Calculated properties

Al4GaIrSc (P4/mmm) by r2SCAN => absolute value of the nuclear quadrupole coupling constant of gallium 9.63 MHz, position of the highest-frequency peak in the gallium NQR spectrum 4.81 MHz, aluminum electric field gradient (Vzz) 4.65 ×10²¹ V/m², asymmetry parameter η of the Al EFG tensor 0.71, absolute value of the nuclear quadrupole coupling constant of aluminum 16.5 MHz, position of the highest-frequency peak in the aluminum NQR spectrum 4.58 MHz
Mg2(PO4)Cl (Pna21), holes by HSE06 + SOC (remark: The holes are so heavy that they may hop rather than move in bands, which the calculation assumes) => Seebeck coefficient S at T = 900 K and doping concentration 1e+18 cm⁻³ 894 uV/K, Seebeck coefficient S at T = 900 K and doping concentration 1e+19 cm⁻³ 696 uV/K, Seebeck coefficient S at T = 900 K and doping concentration 1e+20 cm⁻³ 497 uV/K, Seebeck coefficient S at T = 900 K and doping concentration 1e+21 cm⁻³ 297 uV/K
FeAs4(110) surface (C2/m), 10.5 Å thick by OFR2 (remark: doubtful: it includes the strain energy of another functional's geometry) => E_surf 1.4 J/m^2
SnGe2C (R3m), pressurized to 2 GPa by BEEF-vdW => atomic volume 20 A^3/atom
brookite TiO2 (Pbca), +0.75% biaxial strain in the (001) plane by r2SCAN => longest Ti–neighbour distance in the first coordination sphere 2.052 Å, lattice strain perpendicular to the (001) planes -0.725 %
Lu2PbF8 (C2/m) by r2SCAN shifted to the HSE06 gap => RI (long-wavelength limit) 1.68, electronic contribution to the dielectric constant 2.81, refractive index at a wavelength of 589 nm 1.69, long-wavelength birefringence 0.021, double refraction for 589 nm light 0.022, Abbe number (νd) 66
MnCd2Rb3Br9 (P-3m1) by r2SCAN+U+rVV10 => E above hull 42 meV/atom, ρ 4.38 g/cm^3
Sc2CuLiSe4 (I-42m), shear strain of +5.4% between the [100] and [001] directions by PET-OMat-S (machine-learned potential) => energy difference ΔE with respect to the unstrained lattice 2.896 meV/atom, shear stress 0.690 GPa
Mg2GeO4 (Fd-3m) by HSE06 => assured HSE06 electron DOS effective mass 0.35 m0, minimum direct CB1–CB2 splitting near the CBM (HSE06, up to 5 eV) 1.53 eV
Hf4NbN4 (I4/m) by PBEsol => ΔHf -1.7 eV/atom
LaYO4 (Cm) by r2SCAN => per-atom electron population of the occupied O(2p) states 4.6, occupied O 2p band center relative to the valence band maximum -2.17 eV
Rh6NbMg5 (Cmmm) by r2SCAN => real part of the dielectric function at 633 nm 0.23, imaginary relative permittivity (2nk) at 633 nm 21
amorphous Ca0.8Al0.2O1.1 on GaN by dielectric-dependent PBE0 (remark: a learned potential made the glass) => calculated insulator band gap 5.48 eV
CaFrBO3 (P213) by r2SCAN (remark: without LO-TO splitting) => highest phonon wavenumber at q = 0 (without LO–TO splitting) 1245 cm⁻¹
Ga2Ba4Te2S5 (P4/mbm), at T = 300 K by r2SCAN+rVV10 => 50% thermal conductivity accumulation frequency 33 cm⁻¹, 90% thermal conductivity accumulation frequency 74 cm⁻¹
CrBON (Pmc21), at T = 300 K by r2SCAN => median group speed of heat-carrying modes in the direction of poorest heat conduction 3.2 km s⁻¹, κ-weighted median phonon lifetime for transport along the least conductive direction 5.8 ps
HfSrTeO6 (P312) by N12 => total (electronic + ionic) dielectric constant 11
PdK2RbF5 (P4/mbm), CB electrons by HSE06 + SOC (remark: The electrons are so heavy that they may hop rather than move in bands, which the calculation assumes) => Seebeck coefficient S at T = 900 K and doping concentration 1e+18 cm⁻³ -813 uV/K, Seebeck coefficient S at T = 900 K and doping concentration 1e+19 cm⁻³ -615 uV/K, Seebeck coefficient S at T = 900 K and doping concentration 1e+20 cm⁻³ -416 uV/K, Seebeck coefficient S at T = 900 K and doping concentration 1e+21 cm⁻³ -211 uV/K
LaAu2GaAl (I-4m2) by r2SCAN => Im ε_inter at ħω = 3 eV 11, Im ε_inter at ħω = 5 eV 6.3
Rh4YSr (F-43m) by r2SCAN => Tc using a Morel–Anderson pseudopotential μ* of 0.10 0.99 K, Tc using a Morel–Anderson pseudopotential μ* of 0.16 0.19 K
Ga5As5H5IBr4 (Pmn21) by r2SCAN+rVV10 => atomic volume 23 A^3/atom
Sc2Ti2O5Se2 (I4/mmm) by r2SCAN => E above hull 72 meV/atom, cohesion energy 6.28 eV/atom, ρ 4.13 g/cm^3
chalcopyrite SnBeAs2 by r2SCAN => temperature derivative of thermal pressure in the a direction at room temperature 1.3 MPa/K, compressive thermal stress along b per unit temperature rise in a fixed cell at room temperature 1.3 MPa/K, thermal pressure slope ∂Pth/∂T along c at room temperature 1.3 MPa/K
CaO(100) covered by AlGa3N4(010) [wurtzite (11-20)] by r2SCAN+rVV10 with HSE06 band edges => barrier height for holes going from AlGa3N4 to CaO 0.68 eV, barrier height for electrons going from CaO to AlGa3N4 -0.89 eV
La2NdCuAl2O9 (C2/c) by r2SCAN => ΔHf -3.1 eV/atom
L12 Pd3La (Pm-3m) by r2SCAN => scattering efficiency of the most intense Raman band 0 ×10⁻⁹ per cm per sr, combined scattering efficiency of all Raman-active modes 0 ×10⁻⁹ per cm per sr
Fe2ZrSi (Fm-3m) by r2SCAN => bulk modulus B 219 GPa
RbCoSe2O8 (P-1) by r2SCAN+U => rubidium electric field gradient (Vzz) 4.63 ×10²¹ V/m², asymmetry parameter η of the Rb EFG tensor 0.00, absolute value of the nuclear quadrupole coupling constant of rubidium 15.0 MHz, position of the highest-frequency peak in the rubidium NQR spectrum 7.48 MHz, cobalt electric field gradient (Vzz) 21.4 ×10²¹ V/m², asymmetry parameter η of the Co EFG tensor 0.05
ZnRhRuNb (F-43m) by r2SCAN (remark: metallic, and in good metals electrons carry most of the heat) => bulk/shear modulus ratio 2.35, longitudinal sound velocity vL 5.96 km s⁻¹, transverse acoustic velocity 3.11 km s⁻¹, average acoustic velocity 3.48 km s⁻¹, T_Debye 424 K, amorphous limit of the lattice thermal conductivity 1.1 W/m-K
Mn2LaSi2B (P4/mmm) by r2SCAN => ρλ along the worst axis 23.3 ×10⁻¹⁶ Ω m², spin polarization of the current 16 %
Al2Ni9Mn (P4/mmm) by r2SCAN => N(EF) 0.56 per eV per atom
RhLi2NaF6 (R3) by HSE06 => calculated energy gap 4.7 eV